{"compound": "Tl2TiFCl4", "space_group": "P4/mmm", "method": "HSE", "computed band gap [eV]": 2.31}